DFT results

* Zr3GeO8 (Pmmm, no. 47): SevenNet-0 (machine-learned potential) unit cell volume 150.1 Å³, number of atoms in the cell 12
* Hg2Zn3S4Se (R3m, no. 160): r2SCAN+SOC unit cell volume (hexagonal axes, 30 atoms) 676.2 Å³, volume per atom 22.54 Å³
* BaThO3 (Pm-3m): r²SCAN unit-cell volume (5 atoms) 95.75 Å³
* SrPd2As2 (I4/mmm, no. 139): r2SCAN+rVV10 conventional cell volume (Z = 2) 196.0 Å³